First-principles data

| Crystal | Symmetry | Theory | Result |
|---|---|---|---|
| As2 Ca6 N1 | P2$_{1}$/c, #14 | r²SCAN+rVV10 | average Bader charge of As -2.30 e; average Bader charge of N -2.07 e |
| Ca1 La2 Pd9 | R$\bar{3}$m, #166 | r²SCAN | average Bader charge of Ca 1.45 e; average Bader charge of La 1.49 e; average Bader charge of Pd -0.49 e |